Computed values

Within r2SCAN meta-GGA, UPd2Ga (Pnma) is found to have a mean Bader basin volume (U) of 21.4 Å³, a mean Bader basin volume (Pd) of 19.8 Å³ and a mean Bader basin volume (Ga) of 14.2 Å³.
Within r2SCAN meta-GGA, AlLuPd (#189) is found to have a mean Bader basin volume (Lu) of 14.9 Å³, a mean Bader basin volume (Pd) of 28.5 Å³ and a mean Bader basin volume (Al) of 13.3 Å³.
TiFeCo2Ir2Al2 (P-4m2) was studied in r2SCAN meta-GGA, where its mean Bader basin volume (Ti) equals 8.7 Å³, its mean Bader basin volume (Fe) equals 10.2 Å³, its mean Bader basin volume (Co) equals 13.4 Å³, its mean Bader basin volume (Ir) equals 24.3 Å³ and its mean Bader basin volume (Al) equals 5.1 Å³.
C2O6ScTl (#15) was studied in r2SCAN meta-GGA, where its mean Bader basin volume (Tl) equals 27.8 Å³, its mean Bader basin volume (Sc) equals 8.5 Å³, its mean Bader basin volume (C) equals 3.1 Å³ and its mean Bader basin volume (O) equals 14.9 Å³.